Simulation summary

crystal & symmetry & theory & rigidity modulus [GPa] & Young's modulus (Y) [GPa] \\
\hline
KUS3 & Pnma & DFT-r2SCAN & 14 & 35 \\